Calculated properties

Crystal	Symmetry	Theory	Optical reflectivity R at 450 nm [%]	Optical reflectivity R at 550 nm [%]	Optical reflectivity R at 633 nm [%]	Optical reflectivity R at 650 nm [%]
orthorhombic YbRhIn	Pnma	r²SCAN	51	55	58	59
tetragonal La₅AuAl₁₉	I4mm	r²SCAN	62	58	60	60
rhombohedral Ni₃Bi₂S₂	R3̄m	r²SCAN	56	56	55	56
La2RhIrP2O2	P-4m2	r²SCAN	34	36	29	28
orthorhombic Y₆Mg₅Al	Cmmm	r²SCAN	54	55	55	55
Rh3PdB2	Pm	r²SCAN	47	54	58	59
orthorhombic YZr₂	Cmcm	r²SCAN	57	60	60	59
tetragonal Mg₃Rh₅B₂	P4/mbm	r²SCAN	49	50	52	53
SrPd2Sb	R-3m	r²SCAN	25	55	58	59
tetragonal TaPt₂Zn	P4/mmm	r²SCAN	54	56	57	58
Zr2ZnIn3	Cmmm	r²SCAN	51	51	50	50
orthorhombic VRuRhPt	Pmmm	r²SCAN	75	73	70	70
Ti3NiSi3	C2/m	r²SCAN	48	49	52	52
La2AgZn4Ga3	P-4m2	r²SCAN	53	56	54	54
cubic Ba₄Bi₃MgO₁₂	Im3̄m	r²SCAN	18	15	14	13
monoclinic Y₂Sb₂O	C2/m	r2SCAN+rVV10	38	37	35	36
trigonal Li₂Sr₃In	P3̄m1	r²SCAN	55	49	43	44
tetragonal KPu₂F₆	I4/mmm	r2SCAN+U	8	9	7	6
tetragonal Sc₂RuAg	P4/mmm	r²SCAN	42	43	53	54
cubic Ba₄YNb₃O₁₂	Im3̄m	r²SCAN	11	9	5	4
tetragonal CaRuGa₅	P4/mmm	r²SCAN	59	59	61	61
trigonal Hf₃ZrC₂Se₂	P3m1	r²SCAN	36	46	53	55
La2PbSe	I41/amd	r2SCAN+rVV10	34	36	34	34
tetragonal HgInCl	I4/mmm	r2SCAN+rVV10	50	42	36	36